DFT-r2SCAN gives Y2Cu2In3 [C2/m] a volume-normalized absorption cross section of a small nanosphere in water (400–700 nm) of 18 μm²/μm³ and a volume-normalized absorption cross section of a small nanosphere in water (700–1350 nm) of 4.7 μm²/μm³.